Computed values

At the DFT-PBEsol level, NaAlPb$_2$O$_6$ in R3 shows a unit cell volume (hexagonal axes, 30 atoms) of 368.4 Å³.
According to DFT-PBE, cubic SrTiO3 in Pm-3m has a unit cell volume (5 atoms) of 61.35 Å³.
According to DFT-HSE06, Ba3PbSn2O9 in P-3m1 has a unit cell volume of 217.5 Å³ and a number of atoms in the cell of 15.
At the DFT-r2SCAN level, MnCoNiAu6 in Cm shows a unit cell volume of 286.7 Å³ and a number of atoms in the cell of 18.
According to DFT-r2SCAN, A15 Cr$_3$Ir has a unit cell volume of 97.67 Å³, a number of atoms in the cell of 8 and a volume per atom of 12.21 Å³.
At the r2SCAN+rVV10 level, Hf$_3$Zr$_2$MnSb$_3$ in P6$_3$/mcm shows a unit cell volume (Z = 2) of 365.9 Å³.
According to vdW-DF2, ZnSnO$_2$ in P4mm has a unit cell volume (4 atoms) of 76.48 Å³.
At the DFT-r2SCAN level, DyTl$_4$ in Cmmm shows a unit cell volume (20 atoms) of 541.8 Å³.